DFT results

- C49 zirconium disilicide: PBE cell volume V 201.7 Å³, number of formula units Z 4
- Co3Ni2 (P4/mmm): MACE-MPA-0 (machine-learned potential) volume of the conventional unit cell 109.4 Å³, number of atoms in the cell 10
- Sc2GeSe (P4/nmm): r2SCAN cell volume (8 atoms) 167.0 Å³, volume per atom 20.87 Å³
- Zr4AuZn3 (P4/mmm): r²SCAN+SOC cell volume 149.7 Å³, number of formula units Z 1, volume per atom 18.71 Å³
- half-Heusler MgAuSn: HSE06 cell volume V 268.0 Å³, number of formula units Z 4, volume per atom 22.33 Å³
- Cd5SSe2Te2 (Cm): HSE06 volume of the conventional unit cell 611.9 Å³, number of formula units Z 2, volume per atom 30.60 Å³
- ZrAgGa (F-43m): vdW-DF-cx volume of the unit cell 241.6 Å³, number of formula units Z 4, volume per atom 20.13 Å³
- Mg2HgN2 (C2/m): SevenNet-l3i5 (machine-learned potential) unit cell volume 307.5 Å³, number of atoms in the cell 20
- LiNaAlGaS4 (I-4): PBE0 volume of the unit cell 345.2 Å³, number of formula units Z 2, volume per atom 21.57 Å³
- SrNi12B6 (R-3m): r2SCAN unit cell volume (hexagonal axes, 57 atoms) 578.0 Å³, volume per atom 10.14 Å³
- W3TiS4Te4 (Pm): PBE+D3(BJ) unit-cell volume 256.1 Å³, number of atoms in the cell 12
- CaMgW2O8 (P21/c): PBE0 unit cell volume (Z = 2) 368.6 Å³, volume per atom 15.36 Å³
- Sn3(PO4)P (P3): r²SCAN+rVV10 unit cell volume 185.4 Å³, number of atoms in the cell 9
- ZnAl2SeTe3 (P1): vdW-DF-C09 unit cell volume 201.8 Å³, number of formula units Z 1
- Zn3Si5 (R-3m): r2SCAN unit cell volume (hexagonal axes) 382.6 Å³, number of formula units Z 3
- Y7ScO4 (C2): HSE06 cell volume (Z = 2) 469.5 Å³